Calculations on CaMnO2 [Pmmn] (4 + 4 superlattice) with PBEsol+DMFT (remark: not the ground state) yield a largest lasting moment of a d shell in the paramagnet of 4.861 μB and a largest instantaneous moment of a d shell of 4.874 μB.

Calculations on HfTi2B6 [P6/mmm] (on the lattice of HfZr2B6) with PBEsol+DMFT yield a largest lasting moment of a d shell in the paramagnet of 0.045 μB, a largest instantaneous moment of a d shell of 1.549 μB and a mass enhancement of the quasiparticles of 1.093.

Calculations on MnCo [Pm-3m] with PBEsol+DMFT yield a largest lasting moment of a d shell in the paramagnet of 3.250 μB and a largest instantaneous moment of a d shell of 3.477 μB.

With PBEsol+DMFT, we obtain for Au4Pt3Ni [R-3m] a largest lasting moment of a d shell in the paramagnet of 0.617 μB and a largest instantaneous moment of a d shell of 1.031 μB.

Calculations on Pd10MoV [C2/m] with PBEsol+DMFT yield a largest lasting moment of a d shell in the paramagnet of 1.364 μB, a largest instantaneous moment of a d shell of 2.277 μB and a mass enhancement of the quasiparticles of 1.630.

Calculations on AgCo [R-3m] ((0001) biaxial strain, ε = +0.8%) with PBEsol+DMFT yield a largest lasting moment of a d shell in the paramagnet of 1.515 μB, a largest instantaneous moment of a d shell of 1.826 μB and a mass enhancement of the quasiparticles of 6.183.

Calculations on MgTi2O4 [Fd-3m] (+2% uniaxial strain along [001]) with PBEsol+DMFT yield a largest lasting moment of a d shell in the paramagnet of 0.409 μB, a largest instantaneous moment of a d shell of 1.347 μB and a mass enhancement of the quasiparticles of 1.756.

Calculations on Fe3MnTe4 [P-43m] with PBEsol+DMFT (remark: not the ground state) yield a largest lasting moment of a d shell in the paramagnet of 2.736 μB and a largest instantaneous moment of a d shell of 3.126 μB.

Calculations on VHf2N3 (10-10) [P-3m1] (10.8 Å thick film) with PBEsol+DMFT yield a largest lasting moment of a d shell in the paramagnet of 0.779 μB, a largest instantaneous moment of a d shell of 1.930 μB and a mass enhancement of the quasiparticles of 1.346.

With PBEsol+DMFT, we obtain for iron metagermanate clinopyroxene (001) (7.5 Å thick film) a largest lasting moment of a d shell in the paramagnet of 3.879 μB and a largest instantaneous moment of a d shell of 3.896 μB.

With PBEsol+DMFT, we obtain for Au8PtNi [P4/m] a largest lasting moment of a d shell in the paramagnet of 0.645 μB and a largest instantaneous moment of a d shell of 1.017 μB.

With PBEsol+DMFT, we obtain for NiCo2W (100) [I-4m2] (7.1 Å thick film) a largest lasting moment of a d shell in the paramagnet of 1.356 μB, a largest instantaneous moment of a d shell of 1.789 μB and a mass enhancement of the quasiparticles of 2.465.

With PBEsol+DMFT, we obtain for NiTe2O6F2 [P-3] a largest lasting moment of a d shell in the paramagnet of 1.840 μB and a largest instantaneous moment of a d shell of 1.893 μB.

Calculations on FePbF6 [Fm-3m] with PBEsol+DMFT yield a largest lasting moment of a d shell in the paramagnet of 4.651 μB and a largest instantaneous moment of a d shell of 4.691 μB.

Calculations on NbCo4Ag [F-43m] with PBEsol+DMFT yield a largest lasting moment of a d shell in the paramagnet of 0.431 μB, a largest instantaneous moment of a d shell of 1.757 μB and a mass enhancement of the quasiparticles of 1.722.

With PBEsol+DMFT, we obtain for NiSi2P3 [Imm2] (under uniaxial strain of +1.5% in the [001] direction) a largest lasting moment of a d shell in the paramagnet of 0.078 μB, a largest instantaneous moment of a d shell of 0.981 μB and a mass enhancement of the quasiparticles of 1.257.